Within r2SCAN+rVV10 shifted to the HSE06 gap, Rb5Br4Cl (I4/mmm) is found to have a direct absorption onset at α = 1 μm⁻¹ of 5.61 eV, a theoretical absorption edge offset above E_g of 0.04 eV, a direct absorption onset at α = 10 μm⁻¹ of 6.45 eV, a coefficient of direct absorption for 589 nm light of 0.00 per μm and an ideal solar cell efficiency for a 0.5 μm thick absorber with direct absorption only of 0.0 %.